GeSi$_2$ (P-3m1, No. 164); PET-MAD-S 1.6 (machine-learned potential); cell volume: 125.8 Å³; number of atoms in the cell: 6
niobium pentoxide (Pmmn, No. 59); PBE; cell volume V: 203.0 Å³; number of formula units Z: 2; volume per atom: 14.50 Å³
Hf6VCrMn8 (I4/mmm); r2SCAN (remark: doubtful); cell volume V: 513.6 Å³; number of atoms in the cell: 32
CuAg$_2$Au$_8$ (C2/m, No. 12); r2SCAN; unit cell volume (22 atoms): 373.8 Å³; volume per atom: 16.99 Å³
Hf$_2$WMoN$_4$ (C2/m, No. 12); PET-OMat-S (machine-learned potential); unit-cell volume: 176.0 Å³; number of formula units Z: 2
YPaO$_4$ (Fd-3m, No. 227); SCAN; unit cell volume (96 atoms): 1241 Å³
KLi3F4 (Pm-3m); optB88-vdW; volume of the conventional unit cell: 99.96 Å³; number of formula units Z: 1
zirconium tribromide (P6$_3$/mcm, No. 193); r²SCAN+rVV10; unit cell volume: 245.0 Å³; number of formula units Z: 2
hexagonal-diamond germanium; r2SCAN; unit cell volume (4 atoms): 91.49 Å³
Bi$_2$Se (P-3m1, No. 164); r²SCAN+D4; volume of the unit cell (9 atoms): 288.4 Å³; volume per atom: 32.05 Å³
PuTiO3Cl (C2/m); r²SCAN+U; conventional cell volume (24 atoms): 381.6 Å³
CaPbNb2O6 (P4/mmm); SevenNet-0 (machine-learned potential); unit-cell volume: 135.0 Å³; number of formula units Z: 1; volume per atom: 13.50 Å³
GaAl2BN4 (R3m); r2SCAN; unit-cell volume (hexagonal axes): 229.7 Å³; number of atoms in the cell: 24; volume per atom: 9.571 Å³
MgTaSb (P4/nmm, No. 129); PBEsol; cell volume (6 atoms): 124.7 Å³; volume per atom: 20.79 Å³
BaMg3O4 (Pm-3m); r²SCAN+D4; volume of the conventional unit cell (Z = 1): 107.4 Å³
Pt$_3$In (I4/mmm, No. 139); LDA; conventional cell volume (Z = 2): 126.7 Å³